Computed values

| Compound | Space group | Theory | Remark | Result |
|---|---|---|---|---|
| Zr2CrMnCo2 | Cmcm | HSE06 | doubtful: it relaxed to a cell whose proportions differ from the given one's by over 8% | cell volume (24 atoms) 410.2 Å³ |
| Ti3SiN2 | P-3m1 | r²SCAN | - | unit cell volume (6 atoms) 68.94 Å³ |
| NaTl-type LiZn | Fd-3m | PBE | - | unit cell volume 234.1 Å³; number of atoms in the cell 16; volume per atom 14.63 Å³ |
| BiSb3As4Se4 | Cm | rev-vdW-DF2 | - | volume of the conventional unit cell 652.0 Å³; number of atoms in the cell 24 |
| V12AlSb3 | Pmmm | r²SCAN | - | unit cell volume 232.3 Å³; number of atoms in the cell 16 |
| ordered CdGeAs1.5P0.5 | C2 | r²SCAN | - | conventional cell volume 393.0 Å³; number of atoms in the cell 16; volume per atom 24.56 Å³ |
| CrNiSi | P-62m | r²SCAN | - | cell volume V (9 atoms) 110.2 Å³; volume per atom 12.24 Å³ |
| HfNbCN | P4/mmm | SCAN | - | unit-cell volume 45.23 Å³; number of formula units Z 1 |
| Ga2S2Te | Cc | r2SCAN+D3(BJ) | - | cell volume (Z = 4) 506.6 Å³ |
| LaSnN | P4/nmm | LDA | - | cell volume V 141.4 Å³; number of formula units Z 2 |
| K3TaNb2O9 | P4mm | PET-OMat-S (machine-learned potential) | - | cell volume V (15 atoms) 202.1 Å³; volume per atom 13.47 Å³ |
| La4Zr3ScBi2Sb2 | C2 | PET-OMat-S (machine-learned potential) | - | unit-cell volume (24 atoms) 696.5 Å³ |
| Al4GaN3As2 | P1 | r²SCAN | - | cell volume V 145.4 Å³; number of atoms in the cell 10 |
| beta-VTeO4 | - | r2SCAN+U | - | volume of the conventional unit cell 325.2 Å³; number of atoms in the cell 24 |
| YZnGa3 | I4mm | vdW-DF3-opt1 | - | conventional cell volume 181.6 Å³; number of atoms in the cell 10 |
| Y7Pd2Pt2 | Imm2 | r²SCAN | - | conventional cell volume 563.6 Å³; number of atoms in the cell 22 |
| MgGeSb2 | I-42d | SevenNet-l3i5 (machine-learned potential) | - | volume of the unit cell 525.8 Å³; number of atoms in the cell 16 |
| MgPb2Sn2Te5 | R3m | vdW-DF-C09 | - | volume of the conventional unit cell (hexagonal axes) 955.3 Å³; number of atoms in the cell 30; volume per atom 31.84 Å³ |
| LaIrCu | Imma | r²SCAN | - | volume of the conventional unit cell (Z = 4) 220.1 Å³; volume per atom 18.34 Å³ |
| SnS2 | Fd-3m | PET-OMAD-S+D3(BJ) (machine-learned potential) | - | unit cell volume 1042 Å³; number of formula units Z 16 |
| CuTeSe | P213 | r²SCAN | - | volume of the conventional unit cell 261.7 Å³; number of atoms in the cell 12 |
| CdIn2SiAs4 | I-42m | PET-OMat-S (machine-learned potential) | - | volume of the unit cell (16 atoms) 435.3 Å³ |
| Tl3NpF8 | I4/mmm | r²SCAN | - | volume of the conventional unit cell 453.8 Å³; number of formula units Z 2; volume per atom 18.91 Å³ |
| CoNiSi4 | R-3m | PBEsol | - | unit cell volume (hexagonal axes, Z = 3) 227.4 Å³ |
| Zr2Cu2GeSiAs2 | P-4m2 | r2SCAN+D3(BJ) | - | unit cell volume 128.8 Å³; number of atoms in the cell 8; volume per atom 16.09 Å³ |
| SnS3 | P21/m | r2SCAN+rVV10 | - | cell volume V 501.0 Å³; number of atoms in the cell 16 |
| MnS5F | P1 | r2SCAN+rVV10 | doubtful: this method may have relaxed the cell to another structure than the given one | volume of the unit cell (7 atoms) 143.3 Å³ |
| LiCd5InS7 | Pm | HSEsol | - | unit cell volume 663.3 Å³; number of formula units Z 2 |
| CoNi14Ir | Amm2 | r²SCAN | - | unit cell volume (32 atoms) 347.5 Å³ |
| LiPtNiGa | F-43m | PBEsol | - | unit cell volume (16 atoms) 199.2 Å³; volume per atom 12.45 Å³ |
| K2Mg3GeP4 | C222 | r²SCAN | - | cell volume (Z = 2) 492.1 Å³ |
| HfTiSe3S | C2 | r2SCAN+rVV10 | - | cell volume 553.4 Å³; number of formula units Z 4 |